DFT results

| Compound | Space group | Theory | Remark | Result |
|---|---|---|---|---|
| Y5Mg4Zr | P4/mmm | r²SCAN | - | d ln μ/d ln V of the magnetic moment μ 1.49; B 45.7 GPa |
| NiGaCrO4 | P4122 | r2SCAN+U | - | d ln μ/d ln V of the magnetic moment μ 0.13; B 215 GPa |
| CrGeON | Pmc21 | r²SCAN | - | d ln μ/d ln V of the magnetic moment μ 0.18; B 33.7 GPa |
| Ti3Ga2 | P4/mbm | r²SCAN | - | d ln μ/d ln V of the magnetic moment μ 1.42; B 121 GPa |
| ordered Hf0.5Ti0.5Mn | P4/mmm | r²SCAN | - | d ln μ/d ln V of the magnetic moment μ 1.29; B 75.6 GPa |
| Sc2CoNi3 | R-3m | r²SCAN | - | d ln μ/d ln V of the magnetic moment μ 2.65 |
| Sc7Au2S2 | Imm2 | r²SCAN | - | d ln μ/d ln V of the magnetic moment μ -0.20; B 88.6 GPa |
| Y3ScMg | C2/m | r²SCAN | - | d ln μ/d ln V of the magnetic moment μ 0.69; B 42.7 GPa |
| Zr3Co8Ir | R3m | r²SCAN | - | d ln μ/d ln V of the magnetic moment μ 1.02; B 181 GPa |
| MnPd2Te6 | C2/m | r2SCAN+rVV10 | - | d ln μ/d ln V of the magnetic moment μ 0.35; B 33.2 GPa |
| CrNi5Sb | P4/mmm | r²SCAN | - | d ln μ/d ln V of the magnetic moment μ 1.01; B 166 GPa |
| NdMn6Ge6 | P6/mmm | r²SCAN | 4f moments left out | d ln μ/d ln V of the magnetic moment μ 1.22 |
| V5Ru3 | Cmmm | r²SCAN | - | d ln μ/d ln V of the magnetic moment μ 24.3; B 238 GPa |